DFT results

Calculations on Ti2PBr (P-6m2) with PBE yield a conventional cell volume of 68.02 Å³ and a number of formula units Z of 1.